Computed values

According to r²SCAN+rVV10 with HSE06 band edges, a rhombohedral ZnPtF6(01-12)/SiO2(101) (P41212) stack has a valence-band offset (film minus the substrate) of 0.133 eV and a conduction-band offset (film minus the substrate) of -3.15 eV.
At the r²SCAN+rVV10 with HSE06 band edges level, a tetragonal Ba2ZrO4(110)/orthorhombic Sb2S3(101) stack shows a valence-band offset (film minus the substrate) of -0.790 eV and a conduction-band offset (film minus the substrate) of 2.04 eV.
At the r²SCAN+rVV10 with HSE06 band edges level, a monoclinic V2O5(001)/cubic LiCl(100) stack shows a valence-band offset (film minus the substrate) of -1.78 eV and a conduction-band offset (film minus the substrate) of -6.84 eV.
At the r²SCAN+rVV10 with HSE06 band edges level, an orthorhombic BiVO4(010)/monoclinic AlGa3N4(010) [wurtzite (11-20)] stack shows a valence-band offset (film minus the substrate) of -0.580 eV and a conduction-band offset (film minus the substrate) of -0.763 eV.
According to r²SCAN+rVV10 with HSE06 band edges, a trigonal Ge2Sb2Te5(0001)/thortveitite-type Lu2Si2O7(010) stack has a valence-band offset (film minus the substrate) of 2.18 eV and a conduction-band offset (film minus the substrate) of -4.21 eV.
At the r²SCAN+rVV10 with HSE06 band edges level, P-3m1 SnSe2(0001) on I4/mmm Ca4P2O(001) shows a valence-band offset (film minus the substrate) of -0.70 eV and a conduction-band offset (film minus the substrate) of -1.47 eV.
At the r²SCAN+rVV10 with HSE06 band edges level, an orthorhombic Zn2SnO4(001) [spinel (100)]/orthorhombic RuSb2(010) stack shows a valence-band offset (film minus the substrate) of -1.23 eV and a conduction-band offset (film minus the substrate) of 1.07 eV.
At the r²SCAN+rVV10 with HSE06 band edges level, a rhombohedral MgCN2(01-12)/orthorhombic GeAsSe(001) stack shows a valence-band offset (film minus the substrate) of -0.05 eV and a conduction-band offset (film minus the substrate) of 2.70 eV.
At the r²SCAN+rVV10 with HSE06 band edges level, a cubic Na2S(111)/cubic PbTiO3(100) stack shows a valence-band offset (film minus the substrate) of 0.421 eV and a conduction-band offset (film minus the substrate) of 1.30 eV.
At the r²SCAN+rVV10 with HSE06 band edges level, a tetragonal PrOCl(001)/cubic CaSe(100) stack (remark: 4f levels left out) shows a valence-band offset (film minus the substrate) of -2.15 eV and a conduction-band offset (film minus the substrate) of 0.894 eV.
According to r²SCAN+rVV10 with HSE06 band edges, a hexagonal Sc2O2S(0001)/rhombohedral CrGeTe3(0001) stack has a valence-band offset (film minus the substrate) of -0.73 eV and a conduction-band offset (film minus the substrate) of 1.85 eV.
At the r²SCAN+rVV10 with HSE06 band edges level, a trigonal Tm2O2S(0001)/rhombohedral Al2O3(0001) stack (remark: 4f levels left out) shows a valence-band offset (film minus the substrate) of 3.06 eV and a conduction-band offset (film minus the substrate) of -1.00 eV.
At the r²SCAN+rVV10 with HSE06 band edges level, Immm CsS(010) on I-42d ZnCN2(110) shows a valence-band offset (film minus the substrate) of 3.11 eV and a conduction-band offset (film minus the substrate) of 0.89 eV.
According to r²SCAN+rVV10 with HSE06 band edges, a cubic SrF2(110)/rhombohedral Ba3As2O8(01-12) stack has a valence-band offset (film minus the substrate) of -2.27 eV and a conduction-band offset (film minus the substrate) of 0.535 eV.
At the r²SCAN+rVV10 with HSE06 band edges level, a hexagonal Na3Sb(0001)/trigonal La2O3(0001) stack shows a valence-band offset (film minus the substrate) of 3.00 eV and a conduction-band offset (film minus the substrate) of -1.39 eV.
According to r²SCAN+rVV10 with HSE06 band edges, a tetragonal AlInP2(100) [zincblende (110)]/tetragonal ZnSnAs2(110) stack (remark: not checked against measurements) has a valence-band offset (film minus the substrate) of -0.88 eV and a conduction-band offset (film minus the substrate) of 0.67 eV.
At the r²SCAN+rVV10 with HSE06 band edges level, a trigonal SrMg2N2(0001)/cubic LaN(100) stack shows a valence-band offset (film minus the substrate) of -0.62 eV and a conduction-band offset (film minus the substrate) of 1.69 eV.
At the r²SCAN+rVV10 with HSE06 band edges level, I4/mmm Bi2O2Se(101) on Pnnm Bi2O2S(011) shows a valence-band offset (film minus the substrate) of 0.302 eV and a conduction-band offset (film minus the substrate) of -0.0865 eV.
At the r²SCAN+rVV10 with HSE06 band edges level, a cubic InAs(110)/cubic GeTe(110) stack shows a valence-band offset (film minus the substrate) of -0.65 eV and a conduction-band offset (film minus the substrate) of -0.64 eV.
According to r²SCAN+rVV10 with HSE06 band edges, an orthorhombic Sr2Sn(001)/tetragonal BaSrTi2O6(110) [perovskite (100)] stack has a valence-band offset (film minus the substrate) of 3.20 eV and a conduction-band offset (film minus the substrate) of 0.427 eV.
According to r²SCAN+rVV10, a cubic AlSb(110)/zinc-blende ZnTe(110) stack has a valence-band offset (film minus the substrate) of 0.43 eV.
According to r²SCAN+rVV10 with HSE06 band edges, a cubic BaS(100)/cubic K2PdCl6(100) stack has a valence-band offset (film minus the substrate) of 1.80 eV and a conduction-band offset (film minus the substrate) of 2.73 eV.
According to r²SCAN+rVV10, a chalcopyrite AgAlTe2(110)/chalcopyrite CuInTe2(110) stack, coincidence cell 3 (remark: this method missed its lab check) has a valence-band offset (film minus the substrate) of -0.55 eV and a conduction-band offset (film minus the substrate) of 0.74 eV.
According to r²SCAN+rVV10 with HSE06 band edges, a cubic KCl(100)/β-SiB3(100) stack has a valence-band offset (film minus the substrate) of -3.34 eV and a conduction-band offset (film minus the substrate) of 1.06 eV.